| formula | space group | theory | result |
|---|---|---|---|
| C5H5BrN2 | P21/c, no. 14 | r2SCAN+rVV10 | electrons per atom (filled shells, Br 4p) 5.0; band centre from the valence band top (filled shells, Br 4p) -2.96 eV |
| RhCu2 | P-3m1, no. 164 | DFT (r2SCAN) | electrons per atom (filled shells, Rh 4d) 8.3; band centre from the Fermi level (filled shells, Rh 4d) -2.73 eV; electrons per atom (filled shells, Cu 3d) 9.8; band centre from the Fermi level (filled shells, Cu 3d) -2.71 eV |
| Rb2InAlSe4 | Fddd, no. 70 | r2SCAN+rVV10 | electrons per atom (filled shells, Se 4p) 4.8; band centre from the valence band top (filled shells, Se 4p) -1.64 eV |
| CaIn | Pm-3m, no. 221 | DFT (r2SCAN) | electrons per atom (filled shells, In 5s) 1.6; band centre from the Fermi level (filled shells, In 5s) -5.30 eV; electrons per atom (filled shells, In 5p) 2.7; band centre from the Fermi level (filled shells, In 5p) -1.57 eV |
| Nb3SiC | Cmcm, no. 63 | DFT (r2SCAN) | electrons per atom (filled shells, Nb 4d) 4.2; band centre from the Fermi level (filled shells, Nb 4d) -3.01 eV; electrons per atom (filled shells, Si 3p) 2.8; band centre from the Fermi level (filled shells, Si 3p) -3.70 eV; electrons per atom (filled shells, C 2p) 3.2; band centre from the Fermi level (filled shells, C 2p) -4.40 eV |
| V2WTe6 | C2/m, no. 12 | r2SCAN+rVV10 | electrons per atom (filled shells, Te 5p) 4.2; band centre from the Fermi level (filled shells, Te 5p) -3.12 eV |
| Cd4TeSe3 | P-43m, no. 215 | r2SCAN+rVV10 | electrons per atom (filled shells, Cd 4d) 10; band centre from the valence band top (filled shells, Cd 4d) -8.01 eV; electrons per atom (filled shells, Te 5s) 1.9; band centre from the valence band top (filled shells, Te 5s) -10.56 eV; electrons per atom (filled shells, Te 5p) 5.1; band centre from the valence band top (filled shells, Te 5p) -1.71 eV |
| iron orthotitanate (Fe2TiO4) | P21, no. 4 | r2SCAN+U | electrons per atom (filled shells, Fe 3d) 6.2; band centre from the valence band top (filled shells, Fe 3d) -3.34 eV; electrons per atom (filled shells, Ti 3d) 1.9; band centre from the valence band top (filled shells, Ti 3d) -4.68 eV; electrons per atom (filled shells, O 2p) 5.1; band centre from the valence band top (filled shells, O 2p) -4.09 eV |
| LaRhPdAu | Pmmm, no. 47 | DFT (r2SCAN) | electrons per atom (filled shells, La 5d) 2.2; band centre from the Fermi level (filled shells, La 5d) -2.87 eV; electrons per atom (filled shells, La 4f) 0.3; band centre from the Fermi level (filled shells, La 4f) -1.95 eV; electrons per atom (filled shells, Rh 4d) 8.5; band centre from the Fermi level (filled shells, Rh 4d) -1.50 eV |
| BaNi4Ga6 | P-6m2, no. 187 | DFT (r2SCAN) | electrons per atom (filled shells, Ga 4p) 2.3; band centre from the Fermi level (filled shells, Ga 4p) -3.70 eV |
| TbHS | P-6m2, no. 187 | DFT (r2SCAN) | electrons per atom (filled shells, Tb 5d) 2.0; electrons per atom (filled shells, H 1s) 1.1; band centre from the valence band top (filled shells, H 1s) -3.03 eV; electrons per atom (filled shells, S 3p) 4.6; band centre from the valence band top (filled shells, S 3p) -2.54 eV |
| Ba2PrInSe5 | Cmc21, no. 36 | r2SCAN+rVV10 | electrons per atom (filled shells, Ba 5p) 6.0; band centre from the valence band top (filled shells, Ba 5p) -12.16 eV; electrons per atom (filled shells, Pr 5d) 1.9; electrons per atom (filled shells, In 5s) 1.0; band centre from the valence band top (filled shells, In 5s) -5.78 eV; electrons per atom (filled shells, In 5p) 1.6 |
| LaY2Ag2Al7 | R-3m, no. 166 | DFT (r2SCAN) | electrons per atom (filled shells, La 5d) 2.3; band centre from the Fermi level (filled shells, La 5d) -2.24 eV; electrons per atom (filled shells, La 4f) 0.1; band centre from the Fermi level (filled shells, La 4f) -1.89 eV; electrons per atom (filled shells, Y 4d) 2.2; band centre from the Fermi level (filled shells, Y 4d) -1.78 eV |
| MgMn6SiO12 | I41/acd, no. 142 | r2SCAN+U | electrons per atom (filled shells, Mn 3d) 4.9; band centre from the valence band top (filled shells, Mn 3d) -3.99 eV; electrons per atom (filled shells, Si 3p) 0.9; band centre from the valence band top (filled shells, Si 3p) -6.08 eV; electrons per atom (filled shells, O 2p) 5.1; band centre from the valence band top (filled shells, O 2p) -4.00 eV |
| LaCuO3 | Pm-3m, no. 221 | DFT (r2SCAN) | electrons per atom (filled shells, La 5d) 1.1; band centre from the valence band top (filled shells, La 5d) -3.21 eV; electrons per atom (filled shells, La 4f) 0.2; band centre from the valence band top (filled shells, La 4f) -2.29 eV; electrons per atom (filled shells, Cu 3d) 8.9; band centre from the valence band top (filled shells, Cu 3d) -3.80 eV |
| Bi4V2O11 | P21, no. 4 | DFT (r2SCAN) | electrons per atom (filled shells, Bi 6s) 1.7; band centre from the valence band top (filled shells, Bi 6s) -7.87 eV; electrons per atom (filled shells, Bi 6p) 1.3; band centre from the valence band top (filled shells, Bi 6p) -3.28 eV; electrons per atom (filled shells, V 3d) 3.0; band centre from the valence band top (filled shells, V 3d) -3.52 eV |
| Sc6Ge2SiS3 | C2/m, no. 12 | DFT (r2SCAN) | electrons per atom (filled shells, Sc 3d) 1.8; band centre from the Fermi level (filled shells, Sc 3d) -2.51 eV; electrons per atom (filled shells, Ge 4s) 1.4; band centre from the Fermi level (filled shells, Ge 4s) -8.26 eV; electrons per atom (filled shells, Ge 4p) 3.3; band centre from the Fermi level (filled shells, Ge 4p) -1.77 eV |
| Ag3Cd2RuO6 | C2/m, no. 12 | DFT (r2SCAN) | electrons per atom (filled shells, Ag 4d) 9.7; band centre from the valence band top (filled shells, Ag 4d) -2.97 eV; electrons per atom (filled shells, Cd 4d) 9.9; band centre from the valence band top (filled shells, Cd 4d) -6.97 eV; electrons per atom (filled shells, Ru 4d) 5.5; band centre from the valence band top (filled shells, Ru 4d) -4.24 eV |
| Ca3Pt7Ga2 | R-3m, no. 166 | DFT (r2SCAN) | electrons per atom (filled shells, Pt 5d) 9.1; band centre from the Fermi level (filled shells, Pt 5d) -3.37 eV; electrons per atom (filled shells, Ga 4s) 1.3; band centre from the Fermi level (filled shells, Ga 4s) -7.32 eV; electrons per atom (filled shells, Ga 4p) 2.3; band centre from the Fermi level (filled shells, Ga 4p) -4.30 eV |
| C16H24CdN8O8 | P-1, no. 2 | r2SCAN+rVV10 | electrons per atom (filled shells, Cd 4d) 10; band centre from the valence band top (filled shells, Cd 4d) -6.83 eV; electrons per atom (filled shells, C 2p) 2.6; band centre from the valence band top (filled shells, C 2p) -5.60 eV; electrons per atom (filled shells, O 2p) 4.9; band centre from the valence band top (filled shells, O 2p) -4.21 eV |
| Ti6AuSb2 | P-62m | DFT (r2SCAN) | electrons per atom (filled shells, Ti 3d) 3.0; band centre from the Fermi level (filled shells, Ti 3d) -1.39 eV; electrons per atom (filled shells, Au 5d) 9.3; band centre from the Fermi level (filled shells, Au 5d) -5.98 eV; electrons per atom (filled shells, Sb 5s) 1.5; band centre from the Fermi level (filled shells, Sb 5s) -10.46 eV |
| Y2Pt2Ga3 | C2/m, no. 12 | DFT (r2SCAN) | electrons per atom (filled shells, Y 4d) 2.0; band centre from the Fermi level (filled shells, Y 4d) -2.57 eV; electrons per atom (filled shells, Pt 5d) 8.9; band centre from the Fermi level (filled shells, Pt 5d) -3.75 eV; electrons per atom (filled shells, Ga 4s) 1.1; band centre from the Fermi level (filled shells, Ga 4s) -6.91 eV |
| K2InPuCl6 | P21/c, no. 14 | r2SCAN+U | electrons per atom (filled shells, Pu 5f) 5.2; band centre from the valence band top (filled shells, Pu 5f) -0.56 eV; electrons per atom (filled shells, Cl 3p) 5.5; band centre from the valence band top (filled shells, Cl 3p) -2.75 eV |
| Ni8Ga2B | Immm, no. 71 | DFT (r2SCAN) | electrons per atom (filled shells, B 2p) 2.8; band centre from the Fermi level (filled shells, B 2p) -4.50 eV |